Calculated properties

1. NiMgEr (Cmcm, #63): DFT (r2SCAN) ρ_calc 6.77 g cm⁻³, decomposition energy ΔEd (compound minus competing phases) -8 meV/atom, density of states at the Fermi energy 0.59 per eV per atom
2. Ba3Pd2Zn (Pnma): DFT (r2SCAN) ρ_calc 5.84 g cm⁻³, decomposition energy ΔEd (compound minus competing phases) 19 meV/atom, atomisation energy per atom 3.11 eV per atom, density of states at the Fermi energy 0.55 per eV per atom
3. Sc6Se5 (R3m, #160): DFT (r2SCAN) ρ_calc 4.70 g cm⁻³, decomposition energy ΔEd (compound minus competing phases) 57 meV/atom, atomisation energy per atom 4.96 eV per atom, density of states at the Fermi energy 0.68 per eV per atom
4. Ga3La10Sb3 (P-62m, #189): DFT (r2SCAN) ρ_calc 6.21 g cm⁻³
5. c-HfO2: DFT (r2SCAN) ρ_calc 10.80 g cm⁻³, decomposition energy ΔEd (compound minus competing phases) 81 meV/atom, atomisation energy per atom 7.74 eV per atom; vs experiment: density = 10.43 g/cm³ (cubic); HfO2 (monoclinic, P21/c): cohesive energy = 7.81 eV per atom (atomization enthalpy at 298 K, thermochemical cycle)
6. CuAsF5 (P-1, #2): r²SCAN+rVV10 ρ_calc 3.85 g cm⁻³, decomposition energy ΔEd (compound minus competing phases) 61 meV/atom, atomisation energy per atom 3.71 eV per atom
7. Cu2Rb2TeSe (Amm2, #38): DFT (r2SCAN) ρ_calc 3.922 g cm⁻³, mean NN distance 2.727 angstrom, lattice parameter a 5.104 angstrom, cell length b 5.373 angstrom, c lattice constant 15.58 angstrom, average distance from the Te site to its 2 nearest neighbors 2.446 angstrom
8. Mo2Mg3O6 (C2/c, #15): r²SCAN+U ρ_calc 5.06 g cm⁻³, decomposition energy ΔEd (compound minus competing phases) 45 meV/atom
9. Ni2P5O16 (P2/c): r²SCAN+U ρ_calc 2.98 g cm⁻³, incompressibility K 45.2 GPa
10. CePbBa2O6 (P2_1/c, #14): r²SCAN+rVV10 ρ_calc 7.33 g cm⁻³, decomposition energy ΔEd (compound minus competing phases) -11 meV/atom, atomisation energy per atom 5.66 eV per atom
11. CoFeB (I4_1/amd, #141): DFT (r2SCAN) ρ_calc 7.65 g cm⁻³, decomposition energy ΔEd (compound minus competing phases) 111 meV/atom, atomisation energy per atom 5.34 eV per atom, density of states at the Fermi energy 0.59 per eV per atom
12. Ge3Sb4O12 (I-43d, #220): DFT (r2SCAN) ρ_calc 5.07 g cm⁻³, decomposition energy ΔEd (compound minus competing phases) 8 meV/atom, atomisation energy per atom 4.54 eV per atom
13. GaSiO5B (P-1, #2): DFT (r2SCAN) ρ_calc 3.35 g cm⁻³, decomposition energy ΔEd (compound minus competing phases) 56 meV/atom, atomisation energy per atom 6.03 eV per atom
14. Ca3Al2Cr3O12 (Ia-3d): r²SCAN+U ρ_calc 3.85 g cm⁻³, decomposition energy ΔEd (compound minus competing phases) 60 meV/atom
15. TiYN2 (Pnma, #62): DFT (r2SCAN) ρ_calc 5.68 g cm⁻³, decomposition energy ΔEd (compound minus competing phases) 80 meV/atom, atomisation energy per atom 6.47 eV per atom, density of states at the Fermi energy 0.29 per eV per atom
16. As2Se3 (C2/m, #12): r²SCAN+rVV10 ρ_calc 5.31 g cm⁻³, decomposition energy ΔEd (compound minus competing phases) 14 meV/atom, atomisation energy per atom 2.97 eV per atom; vs experiment: As2Se3 (amorphous): density = 4.62 g/cm³ (290 K); As2Se3 (phase not stated): cohesive energy = 2.93 eV per atom (heats of formation)
17. glassy BiPbTaOx (Bi:Pb:Ta = 53:33:14): r²SCAN+rVV10 (remark: a learned potential made the glass) density d 8.25 g cm⁻³
18. SnTiZrS6 (P3m1, #156): r²SCAN+D3(BJ) ρ_calc 3.839 g cm⁻³, mean NN distance 2.519 angstrom, lattice parameter a 3.588 angstrom, c lattice constant 17.47 angstrom, average distance from the S site to its 3 nearest neighbors 2.519 angstrom
19. CuAg24Sr7F48 (Cmm2, #35): DFT (r2SCAN) ρ_calc 5.17 g cm⁻³, decomposition energy ΔEd (compound minus competing phases) 67 meV/atom, atomisation energy per atom 3.58 eV per atom
20. ReHfBa2N5 (Imma, #74): DFT (r2SCAN) ρ_calc 7.87 g cm⁻³, decomposition energy ΔEd (compound minus competing phases) 111 meV/atom, atomisation energy per atom 5.66 eV per atom, density of states at the Fermi energy 0.12 per eV per atom
21. TaMo2 (P-3m1): DFT (r2SCAN) ρ_calc 12.65 g cm⁻³, decomposition energy ΔEd (compound minus competing phases) 66 meV/atom, atomisation energy per atom 6.52 eV per atom, density of states at the Fermi energy 0.47 per eV per atom
22. Ga3BN4 (Cm): DFT (r2SCAN) ρ_calc 5.77 g cm⁻³, decomposition energy ΔEd (compound minus competing phases) 271 meV/atom, atomisation energy per atom 4.80 eV per atom
23. Pd5LuGe2 (Immm, #71): DFT-PBEsol ρ_calc 10.77 g cm⁻³, mean NN distance 2.494 angstrom, lattice parameter a 3.698 angstrom, cell length b 7.174 angstrom, c lattice constant 9.909 angstrom, average distance from the Lu site to its 20 nearest neighbors 3.378 angstrom
24. NbMoO4 (Cmmm): DFT (r2SCAN) ρ_calc 5.95 g cm⁻³, decomposition energy ΔEd (compound minus competing phases) 57 meV/atom, atomisation energy per atom 6.32 eV per atom, density of states at the Fermi energy 0.26 per eV per atom
25. ZrCu2Te3 (C2/m, #12): DFT-PBEsol ρ_calc 6.938 g cm⁻³, mean NN distance 2.610 angstrom, lattice parameter a 20.16 angstrom, cell length b 4.004 angstrom, c lattice constant 7.205 angstrom, conventional unit-cell parameter β 98.31 °
26. Mo7S13 (Pmma): r²SCAN+D4 ρ_calc 4.86 g cm⁻³, decomposition energy ΔEd (compound minus competing phases) 74 meV/atom, density of states at the Fermi energy 0.10 per eV per atom
27. Zr2LaNaO6 (P4/mmm, #123): DFT (r2SCAN) ρ_calc 5.246 g cm⁻³, mean NN distance 2.216 angstrom, lattice parameter a 4.088 angstrom, c lattice constant 8.338 angstrom, average distance from the Zr site to its 6 nearest neighbors 2.073 angstrom
28. In7MgBa2 (P-4m2, #115): DFT (r2SCAN) ρ_calc 6.15 g cm⁻³
29. BeHgZn2S3Se (Cm): hybrid DFT (HSE06) ρ_calc 5.191 g cm⁻³, mean NN distance 2.296 angstrom, lattice parameter a 14.37 angstrom, cell length b 3.864 angstrom, c lattice constant 6.679 angstrom, conventional unit-cell parameter β 117.2 °
30. Mo2LaSi2C (P4/mmm, #123): DFT (r2SCAN) ρ_calc 6.734 g cm⁻³, mean NN distance 2.336 angstrom, lattice parameter a 4.239 angstrom, c lattice constant 5.477 angstrom, average distance from the Mo site to its 2 nearest neighbors 2.119 angstrom
31. glassy In–Ge–Sb–Se (5 at.% In, 9 at.% Ge, 23 at.% Sb and 63 at.% Se): r²SCAN+rVV10 (remark: a learned potential made the glass) volumetric mass density 4.953 g cm⁻³, Young's modulus (Y) 18.568 GPa, mean coordination 2.717, mean bond length 2.573 angstrom, energy of formation ΔEf -0.242 eV per atom
32. Ca8Mg8As7O32SeF8 (C2, #5): r²SCANh ρ_calc 3.81 g cm⁻³, decomposition energy ΔEd (compound minus competing phases) 26 meV/atom